Computed values

According to HSE, ullmannite-type IrBiS (uniaxial strain ε = -3.6% along [001]) (remark: doubtful) has a hole mass (harmonic mean over directions) of 0.360 m_e.
At the GLLB-SC level, C4H4O2 [P-1] (remark: doubtful) shows a hole mass (harmonic mean over directions) of 3.590 m_e.
At the GGA-PBEsol level, Mg4GeSe2S3 [Cm] shows a hole mass (harmonic mean over directions) of 0.184 m_e, a shear modulus (Hill average) of 46.51 GPa, a Young's modulus (Hill average) of 114.6 GPa, a highest zone-centre vibration of the computed cell of 284.8 cm⁻¹, an energy of mixing from Mg4GeS5 and Mg4GeSe5 in the I4 structure of 8.899 meV/atom and a Poisson's ratio (Hill average) of 0.232.
At the DFT-LDA level, KIrSe2 [R-3m] shows a hole mass (harmonic mean over directions) of 0.818 m_e.
According to rVV10, monoclinic benzene (C6H6) [P21/c] (+3% biaxial strain in the (001) plane, other dimensions held) (remark: doubtful) has a hole mass (harmonic mean over directions) of 2.751 m_e.
According to r²SCAN+D3(BJ), XeF2 [I4/mmm] has a hole mass (harmonic mean over directions) of 1.509 m_e.
According to GGA-PBEsol, Ba2BiSbO5 [P21] (remark: doubtful) has a hole mass (harmonic mean over directions) of 1.986 m_e.
According to LAK, RaAl2Br6 [R3] (remark: doubtful) has a hole mass (harmonic mean over directions) of 2.109 m_e.
At the GGA-PBEsol level, MgIn2GeN4 [I-4] shows a hole mass (harmonic mean over directions) of 0.330 m_e, a shear modulus (Hill average) of 67.67 GPa, a Young's modulus (Hill average) of 175.7 GPa, an elastic constant C11 of 194.1 GPa and an elastic constant C12 of 121.8 GPa.
At the r²SCAN level, barium antimonate [C2/m] (remark: doubtful) shows a hole mass (harmonic mean over directions) of 2.662 m_e.
At the LAK level, FrRb2TaTe4 [I-42m] shows a hole mass (harmonic mean over directions) of 0.906 m_e.
At the GGA-PBEsol level, K2ScH5 [P4/mmm] shows a hole mass (harmonic mean over directions) of 2.572 m_e, a shear modulus (Hill average) of 9.25 GPa, a Young's modulus (Hill average) of 23.15 GPa, an elastic constant C11 of 29.88 GPa and an elastic constant C12 of 2.37 GPa.
At the r²SCAN+D3(BJ) level, C14H6Mn2O6 [P-1] (remark: doubtful) shows a hole mass (harmonic mean over directions) of 8.903 m_e.
According to GLLB-SC, NaAg2AlF6 [Fm-3m] (remark: doubtful) has a hole mass (harmonic mean over directions) of 3.491 m_e.
At the r²SCAN level, BaZn2O3 [Immm] shows a hole mass (harmonic mean over directions) of 0.939 m_e, a shear modulus (Hill average) of 55.72 GPa, a Young's modulus (Hill average) of 146.0 GPa, a Poisson's ratio (Hill average) of 0.310 and a longitudinal speed of sound in a polycrystal of 5.542 km/s.
According to HSE06+D3(BJ), C5H10N2O5 [C2/c] (remark: doubtful) has a hole mass (harmonic mean over directions) of 8.833 m_e.